formula, symmetry, method, electronic specific heat coefficient Cel/T [mJ/(mol K²)]
W2MoS2Se2Te2, P3m1, PBEsol+DMFT, 1.161